DFT results

compound; symmetry; case; theory; remark; result
hexagonal BaHfSi₃O₉; P6̄c2; Al_{Si} defect, at the allowed chemical potentials that minimize its formation energy; r2SCAN with HSE06 band edges; further charges may be stable; "defect formation energy at the valence band maximum (q = +1) 2.69 eV; defect formation energy at the valence band maximum (q = 0) 1.72 eV; defect formation energy at the valence band maximum (q = -1) 3.47 eV"
tetragonal rubidium niobate (RbNbO₃); P4mm; V_{Rb} defect, at the allowed chemical potentials that minimize its formation energy; r2SCAN with HSE06 band edges; further charges may be stable; defect formation energy at the valence band maximum (q = -1) 2.36 eV
trigonal lithium calcium yttrium bromide LiCaYBr₆; P3̄1c; Zr_{Y} defect, at the allowed chemical potentials that minimize its formation energy; r2SCAN+rVV10 with HSE06 band edges; -; "defect formation energy at the valence band maximum (q = +1) -2.45 eV; defect formation energy at the valence band maximum (q = 0) 0.58 eV; defect formation energy at the valence band maximum (q = -1) 4.94 eV"
Ca3In2As4; Pnnm; La on Ca's site, site 4g at 0.28 0.2 0, in the growth that favours it most; r2SCAN+rVV10 with HSE06 band edges; -; "defect formation energy at the valence band maximum (q = +1) 0.09 eV; defect formation energy at the valence band maximum (q = 0) 0.96 eV"
monoclinic DyMoO₄Cl; C2/m; V_{O} defect, Wyckoff position 4i (0.46, 0, 0.2), at the chemical potential limit that most favours the defect; r2SCAN with HSE06 band edges; further charges may be stable; "defect formation energy at the valence band maximum (q = +2) -2.68 eV; defect formation energy at the valence band maximum (q = +1) -0.28 eV; defect formation energy at the valence band maximum (q = 0) 2.88 eV"
CuInTe2; I-42d; V on Cu's site, in the growth that favours it most; r2SCAN+rVV10 with HSE06 band edges; -; "defect formation energy at the valence band maximum (q = +2) 0.82 eV; defect formation energy at the valence band maximum (q = +1) 0.84 eV; defect formation energy at the valence band maximum (q = 0) 1.76 eV; defect formation energy at the valence band maximum (q = -1) 3.22 eV"
forsterite (magnesium orthosilicate); -; V_{Mg} defect, 4a site (0, 0, 0), most favorable growth conditions for the defect; r2SCAN with HSE06 band edges; further charges may be stable; "defect formation energy at the valence band maximum (q = +2) 4.12 eV; defect formation energy at the valence band maximum (q = -1) 5.28 eV; defect formation energy at the valence band maximum (q = -2) 8.13 eV"
cristobalite-type BAsO4; I-4; Be on B's site, in the growth that favours it most; r2SCAN with HSE06 band edges; further charges may be stable; "defect formation energy at the valence band maximum (q = 0) 2.35 eV; defect formation energy at the valence band maximum (q = -1) 3.98 eV"
hexagonal molybdenum dinitride (MoN₂); P6₃/mmc; V_{N} defect, chemical potentials set by the host's decomposition products; r2SCAN with HSE06 band edges; -; "defect formation energy at the valence band maximum (q = +1) 2.17 eV; defect formation energy at the valence band maximum (q = 0) 2.53 eV; defect formation energy at the valence band maximum (q = -1) 3.19 eV; defect formation energy at the valence band maximum (q = -2) 4.65 eV; defect formation energy at the valence band maximum (q = -3) 6.64 eV"
monoclinic Na₂BeSiO₄; P2₁/c; V_{Be} defect, at the allowed chemical potentials that minimize its formation energy; r2SCAN with HSE06 band edges; -; "defect formation energy at the valence band maximum (q = +2) 3.30 eV; defect formation energy at the valence band maximum (q = -1) 5.12 eV; defect formation energy at the valence band maximum (q = -2) 8.48 eV"
ilmenite-type zinc metastannate; -; Li_{Zn} defect, at the allowed chemical potentials that minimize its formation energy; r2SCAN with HSE06 band edges; further charges may be stable; "defect formation energy at the valence band maximum (q = +1) 2.54 eV; defect formation energy at the valence band maximum (q = 0) 2.07 eV; defect formation energy at the valence band maximum (q = -1) 2.89 eV"
tetragonal Cu₂GaBS₄; I4̄; Mg_{Ga} defect, at the allowed chemical potentials that minimize its formation energy; r2SCAN with HSE06 band edges; -; "defect formation energy at the valence band maximum (q = 0) 1.15 eV; defect formation energy at the valence band maximum (q = -1) 1.27 eV"
LaMg3Bi3; R-3; Li on Mg's site, in the growth that favours it most; r2SCAN+rVV10 with HSE06 band edges; -; "defect formation energy at the valence band maximum (q = 0) 0.79 eV; defect formation energy at the valence band maximum (q = -1) 0.80 eV"
Rb2PbO3; Pnma; Al on Pb's site, in the growth that favours it most; r2SCAN with HSE06 band edges; -; "defect formation energy at the valence band maximum (q = +1) 0.48 eV; defect formation energy at the valence band maximum (q = 0) 1.81 eV; defect formation energy at the valence band maximum (q = -1) 3.73 eV"
β-indium monoselenide; P6₃/mmc; V_{Se} defect, at the allowed chemical potentials that minimize its formation energy; r2SCAN+rVV10 with HSE06 band edges; -; "defect formation energy at the valence band maximum (q = +1) 1.59 eV; defect formation energy at the valence band maximum (q = 0) 1.27 eV; defect formation energy at the valence band maximum (q = -1) 2.40 eV; defect formation energy at the valence band maximum (q = -2) 3.91 eV"
hexagonal BABF (BaAl(BO₃)F₂); P6̄2c; V_{Ba} defect, at the allowed chemical potentials that minimize its formation energy; r2SCAN with HSE06 band edges; -; "defect formation energy at the valence band maximum (q = +1) 5.08 eV; defect formation energy at the valence band maximum (q = -1) 6.54 eV; defect formation energy at the valence band maximum (q = -2) 8.81 eV"
cubic ordered Hg₀.₇₅Zn₀.₂₅S; P4̄3m; V_{Hg} defect, at the allowed chemical potentials that minimize its formation energy; r2SCAN+rVV10 with HSE06 band edges; further charges may be stable; "defect formation energy at the valence band maximum (q = +4) 0.30 eV; defect formation energy at the valence band maximum (q = +3) 0.68 eV; defect formation energy at the valence band maximum (q = +2) 0.86 eV; defect formation energy at the valence band maximum (q = 0) 1.84 eV; defect formation energy at the valence band maximum (q = -2) 2.81 eV"
hexagonal Ta₆O₁₃(TeO₃)₂; P6₃/m; C_{O} defect, Wyckoff position 12i (0.06, 0.63, 0.56), at the chemical potential limit that most favours the defect; r2SCAN+rVV10 with HSE06 band edges; further charges may be stable; defect formation energy at the valence band maximum (q = -2) 10.67 eV
AgZnPO4; P21/c; Cl on O's site, site 4e at 0.07 0.12 0.19, in the growth that favours it most; r2SCAN with HSE06 band edges; -; "defect formation energy at the valence band maximum (q = 0) 3.77 eV; defect formation energy at the valence band maximum (q = -1) 6.14 eV"
cubic bismuth gallium oxide Bi₃Ga₅O₁₂; Ia3̄d; Bi_{Ga} defect, 16a site (0, 0, 0), most favorable growth conditions for the defect; r2SCAN with HSE06 band edges; further charges may be stable; "defect formation energy at the valence band maximum (q = +2) -1.66 eV; defect formation energy at the valence band maximum (q = +1) -0.07 eV; defect formation energy at the valence band maximum (q = 0) 1.24 eV"
monoclinic sodium silicide (NaSi); C2/c; B_{Si} defect, Wyckoff position 8f (0.1, 0.46, 0.86), at the chemical potential limit most favorable to the defect; r2SCAN with HSE06 band edges; -; defect formation energy at the valence band maximum (q = -1) 2.68 eV
Al4CO4; Cmc21; C vacancy, in the growth that favours it most; r2SCAN with HSE06 band edges; further charges may be stable; "defect formation energy at the valence band maximum (q = +2) -1.36 eV; defect formation energy at the valence band maximum (q = +1) 0.96 eV; defect formation energy at the valence band maximum (q = 0) 4.17 eV; defect formation energy at the valence band maximum (q = -1) 8.55 eV; defect formation energy at the valence band maximum (q = -2) 13.82 eV"
kesterite Cu2ZnSnSe4; I-4; Zn on Cu's site, site 2a at 0 0 0, in the growth that favours it most; r2SCAN with HSE06 band edges; -; "defect formation energy at the valence band maximum (q = +1) -0.12 eV; defect formation energy at the valence band maximum (q = 0) 0.66 eV"
orthorhombic Y₂TiO₅; Pnma; Yᵢ defect, at the allowed chemical potentials that minimize its formation energy; r2SCAN with HSE06 band edges; further charges may be stable; "defect formation energy at the valence band maximum (q = +3) -8.13 eV; defect formation energy at the valence band maximum (q = +2) -4.48 eV"